1. hexagonal CrN (chromium(III) nitride) (No. 189): SevenNet-0 (machine-learned potential) unit cell volume 54.31 Å³, number of formula units Z 3, volume per atom 9.053 Å³
2. trigonal HfSrTeO6 (No. 149): r2SCAN volume of the conventional unit cell 132.8 Å³, number of formula units Z 1
3. monoclinic Au4Sc (No. 12): HSEsol conventional cell volume 171.7 Å³, number of atoms in the cell 10, volume per atom 17.17 Å³
4. rhombohedral Ni2C (No. 166): r2SCAN cell volume (hexagonal axes, Z = 24) 745.9 Å³, volume per atom 10.36 Å³
5. ilmenite-type TiSnO3: HSE06 conventional cell volume (hexagonal axes, 30 atoms) 495.7 Å³
6. Al5P4As (I-4): GFN1-xTB (tight binding) volume of the conventional unit cell 428.6 Å³, number of formula units Z 2
7. AlB2-type scandium diboride: vdW-DF3-opt2 unit cell volume 29.73 Å³, number of formula units Z 1, volume per atom 9.910 Å³
8. tetragonal Fe2WP (No. 121): r2SCAN volume of the conventional unit cell (32 atoms) 407.4 Å³
9. tetragonal FeMnCaGe2 (No. 119): r2SCAN unit cell volume 179.7 Å³, number of formula units Z 2
10. tetragonal Ga2Eu3O7 (No. 139): r2SCAN unit cell volume (Z = 2) 290.2 Å³, volume per atom 12.09 Å³
11. trigonal CdNa2TeS (No. 156): r2SCAN+rVV10 volume of the conventional unit cell (Z = 1) 128.9 Å³
12. fcc Fe (Fm-3m): PBE cell volume 42.79 Å³, number of atoms in the cell 4
13. ordered Hf0.5Zr0.5O2 (No. 65): vdW-DF-cx volume of the conventional unit cell 151.9 Å³, number of atoms in the cell 12
14. half-Heusler hafnium nickel stannide (No. 216): PBE cell volume V (12 atoms) 228.8 Å³
15. tetragonal Mn2ThB2 (No. 139): r2SCAN unit cell volume 136.7 Å³, number of formula units Z 2, volume per atom 13.67 Å³
16. Mg3STe2 (Imm2): PBEsol unit cell volume 351.3 Å³, number of atoms in the cell 12
17. LaMn2Ge2 (I4/mmm): LDA volume of the unit cell (Z = 2) 170.1 Å³, volume per atom 17.01 Å³
18. rutile VO2 (P42/mnm): MACE-MPA-0 (machine-learned potential) (remark: doubtful: it relaxed to a cell whose proportions differ from the given one's by over 8%) unit cell volume 62.06 Å³, number of formula units Z 2
19. Sc2LiAgTe4 (Ima2): r2SCAN unit cell volume (Z = 4) 860.3 Å³
20. hexagonal SiO2 (silicon(IV) oxide) (No. 182): MACE-MPA-0 (machine-learned potential) unit cell volume (12 atoms) 195.2 Å³
21. Mn4Rh6O19 (P-1): r2SCAN conventional cell volume (58 atoms) 577.7 Å³, volume per atom 9.960 Å³
22. cubic Nb2HfO7 (No. 205): HSE06 volume of the unit cell (Z = 4) 780.0 Å³
23. monoclinic InPd2Ni2AcLa4 (No. 10): r2SCAN cell volume 257.0 Å³, number of formula units Z 1, volume per atom 25.70 Å³
24. tetragonal ZrScF7 (No. 102): PBEsol unit cell volume (Z = 2) 248.8 Å³, volume per atom 13.82 Å³
25. monoclinic Te (tellurium) (No. 5): MACE-MPA-0+D3(BJ) (machine-learned potential) (remark: doubtful: it relaxed to a cell whose proportions differ from the given one's by over 8%) cell volume V 184.9 Å³, number of atoms in the cell 6, volume per atom 30.82 Å³
26. orthorhombic ZnGe2S3 (No. 44): r2SCAN unit cell volume 291.0 Å³, number of atoms in the cell 12, volume per atom 24.25 Å³
27. PbSn2S3 (P-3m1): vdW-DF2 cell volume 174.3 Å³, number of formula units Z 1
28. tetragonal ZnBeGeTe4 (No. 82): r2SCAN0 unit cell volume 397.9 Å³, number of formula units Z 2
29. Ni3B (I-42m): r2SCAN unit cell volume 289.8 Å³, number of formula units Z 8
30. YInOSe2 (P4/nmm): MS1 volume of the conventional unit cell (Z = 2) 214.3 Å³
31. tetragonal ordered AgBr0.2I0.8 (No. 139): PBEsol conventional cell volume (20 atoms) 521.7 Å³
32. monoclinic CdLi2SiSe3Te (No. 8): PBEsol+U volume of the conventional unit cell 398.2 Å³, number of formula units Z 2, volume per atom 24.89 Å³